Simulation summary

Q: What does r2SCAN give for NbW<sub>7</sub> (space group P4/mmm)?
A: The permittivity at 633 nm (ε2) is 26.

Task: estimate the r2SCAN with HSE06 band edges result for a Mn substitutional on Ga in Lu<sub>5</sub>GaS<sub>9</sub> (space group P-1).
Answer: unpaired electrons (charge +1) 3, unpaired electrons (charge 0) 4 and unpaired electrons (charge -1) 5

Task: estimate the r2SCAN result for M′-samarium orthotantalate (600 K).
Answer: lattice thermal conductivity within one 100 nm grain (a) 3.3 W/(m K), lattice thermal conductivity within one 100 nm grain (b) 2.5 W/(m K) and lattice thermal conductivity within one 100 nm grain (c) 3.3 W/(m K)

Task: estimate the r2SCAN result for Mg<sub>2</sub>Ni<sub>3</sub>In<sub>2</sub> (space group R3m).
Answer: plasma frequency 4.81 eV, rms Fermi velocity 6.55 ×10⁵ m/s, resistivity times mean free path 14.3 ×10⁻¹⁶ Ω m², lowest plasma frequency 3.77 eV, highest plasma frequency 5.26 eV and resistivity times mean free path along best axis 12.0 ×10⁻¹⁶ Ω m²

Q: What does r2SCAN give for Ti<sub>4</sub>Ir<sub>3</sub>Pd (space group Pmma)?
A: The resistivity times mean free path along worst axis is 18.7 ×10⁻¹⁶ Ω m².

Q: What does r2SCAN+rVV10 give for HgS (space group I-43m)?
A: The shear modulus is 7.5 GPa, the Young's modulus is 21.2 GPa, the Poisson ratio is 0.42, the density is 5.94 g/cm³, the hydrostatic bulk modulus is 46.8 GPa and the universal anisotropy index is 4.7.
In experiments on HgS (cinnabar), the bulk modulus is 19.4 GPa (isothermal, powder XRD). In experiments on HgS (cinnabar, P3121), the density is 8.187 g/cm³ (298 K, X-ray density).

Task: estimate the r2SCAN result for BaGe<sub>3</sub> (space group P6<sub>3</sub>/mmc) (remark: In frozen waves, with the same functional and other k-points, the mode nearest to the one at 124 cm⁻¹ lies at 114, so that frequency is doubtful; In frozen waves, with the same functional and other k-points, the mode nearest to the one at 168 cm⁻¹ lies at 180, so that frequency is doubtful).
Answer: highest mode slope 0.6 cm-1/GPa, highest mode Gruneisen parameter 0.11, least Gruneisen parameter of modes from 50 cm-1 -0.5 and bulk modulus 41 GPa

Task: estimate the r2SCAN+rVV10 result for Ca3Sc2Bi4 (space group C2/m).
Answer: energy of formation -0.86 eV/atom